Calculated properties

r2SCAN+DMFT at 600 K with a fixed double counting gives Mn3Fe3Si2P (P-62m) (double counting: fixed, kelvin: 600) a magnetic-ion character at the poorer band edge in DMFT, set to 0 if gapless or if a wide band determines the gap of 0.00 %.
r2SCAN meta-GGA predicts that Mn2NiCuSb2 (R3m) has a mean Bader charge on manganese atoms of 0.82 e, a mean Bader charge on nickel atoms of -0.58 e, a mean Bader charge on copper atoms of -0.43 e and a mean Bader charge on antimony atoms of -0.32 e.
r2SCAN meta-GGA predicts that PtP2O7 (P21/c) (at 600 K) has a cubic-to-harmonic force ratio in percent at classical thermal displacements of 18, a Γ_4ph as a percentage of Γ_total for heat-carrying phonons of 27 and a tunnelling contribution as a percentage of thermal conductivity of 17.
r2SCAN+U gives CaVO2 (R-3m) (at 600 K) a frequency ω at which the normalized cumulative κL reaches 50% of 137 cm-1 and a frequency ω at which the normalized cumulative κL reaches 90% of 274 cm-1.